We ran DFT (r2SCAN) on GdIn [P4/mmm] and found that its net magnetic moment μ is 0.00 μ_B/atom.
When perovskite CaZrS$_{3}$ is calculated with DFT (r2SCAN), the shear modulus is 41 GPa and the Young's modulus is 104 GPa.
When BaRh$_{3}$Pb$_{2}$ [P6/mmm] is calculated with hybrid DFT (HSE06), the DOS within ~0.2 eV of E$_{F}$ is 0.263 states/eV per atom.
When a random alloy of Pt$_{0.933}$Ag$_{0.067}$S [P4$_{2}$/mmc] is calculated with hybrid DFT (HSE06), the calculated band gap is 0.39 eV.
When KNaGdNbO$_{5}$ [P4/nmm] is calculated with DFT (r2SCAN), the magnetisation μ$_{0M}$ is 0.62 T.
We ran DFT (LDA) on NbRhCu4 [F-43m] and found that its cell volume per atom is 12.2 A^3/atom.
We ran DFT (r2SCAN) on Nb$_{3}$Co$_{4}$B$_{7}$ [Cmcm] and found that its magnetisation μ$_{0M}$ is 0.12 T and its spin polarization at the Fermi level is -6 %.
When a sheet of Sb$_{2}$S$_{3}$ [P2$_{1}$/m] (3L) is calculated with SevenNet-l3i5+D3(BJ) (machine-learned potential), the cleaving energy is 0.49 J/m².